DFT results

WTc(112) slab (P42/mmc) by r²SCAN → work function 4.58 eV